Calculated properties

Ca₃SnS₄ (calcium tin sulfide) [R3m] by r2SCAN+rVV10 (remark: or more) => splitting between the top two valence bands at the VBM 3.00 eV, closest approach in energy of the top valence band to the next lower band around the VBM 3.00 eV
KCuBeSiSe4 [Ama2] by r2SCAN+rVV10 => splitting between the top two valence bands at the VBM 0.92 eV, minimum energy separation to the next conduction band for states near the CBM 0.59 eV, closest approach in energy of the top valence band to the next lower band around the VBM 0.54 eV
Ba₂Mn₂SbAsF₂ [P4mm] by r²SCAN => splitting between the top two valence bands at the VBM 0.00 eV, minimum energy separation to the next conduction band for states near the CBM 0.00 eV, closest approach in energy of the top valence band to the next lower band around the VBM 0.00 eV